At the HSE06 hybrid DFT level, Mg_Ga-Vac_O in beta-gallium(III) oxide (#12) shows a total magnetization for charge state q = +1 of 0 μB and a total magnetization for charge state q = -1 of 0 μB. At the HSE06 hybrid DFT level, Si_In-H_i in indium phosphide shows a total magnetization for charge state q = +2 of 0 μB and a total magnetization for charge state q = 0 of 0 μB. At the HSE06 hybrid DFT level, Lu on Hf's site next to Lu on Hf's site in monoclinic HfO2 (P21/c) shows a total magnetization for charge state q = -2 of 0 μB.